First-principles data

Formula	Space group	Theory	Vzz(Ca) [×10²¹ V/m²]	EFG asymmetry parameter η at the Ca site	Ca quadrupolar coupling magnitude [MHz]	Ca NQR frequency ν_NQR (highest line) [MHz]	Vzz(La) [×10²¹ V/m²]	EFG asymmetry parameter η at the La site
NbLa2CaO6	R-3, #148	r²SCAN	3.28	0.00	3.24	0.693	18.1	0.00